Q: What does r²SCAN give for IrNi₂Co₂ (space group C2/m)?
A: The E above hull is 37 meV/atom, the E_coh is 5.16 eV/atom, the total DOS at the Fermi energy is 0.81 per eV per atom, the bare Sommerfeld coefficient is 9.55 mJ/(mol K²), the mass density is 12.31 g/cm^3 and the heat of formation with spin-orbit effects included is 0.013 eV/atom.

Q: What does PBEsol+DMFT give for TiGeSi (space group Fdd2)?
A: The Sommerfeld parameter γ is 3.018 mJ/(mol K²).